Calculated properties

Compound & Space group & System & Functional & ETS for H2 dissociation (relaxed and evaluated with an ML potential) [eV] & MLIP molecular adsorption energy of H2 (MLIP-relaxed structures) [eV] & H2 dissociation final-state energy EFS (adjacent fragments, ML potential energies and geometries) [eV] \\
\hline
LaAlSi2 & P-3m1, trigonal & (01-12)-oriented surface & PET-MAD & 0.25 & -0.21 & -0.09 \\